Simulation summary

[PBE+D3(BJ)] SbB2As3 in P-3m1: mass density = 5.828 g/cm^3, mean nearest-neighbor separation = 2.105 angstrom, lattice parameter along the a axis = 3.354 angstrom, lattice constant c = 21.53 angstrom, first-shell ⟨d⟩ at the Sb site = 2.286 angstrom
[rev-vdW-DF2] AlB2-type yttrium diboride in P6/mmm: formation energy per atom = -0.64 eV per atom
[DFT-HSE06] ZnNaP in F-43m: magnetic moment per atom = 0.00 μB/atom
[DFT-r2SCAN] PtPdLi2H2 in Pmmm: formation energy per atom = -0.46 eV per atom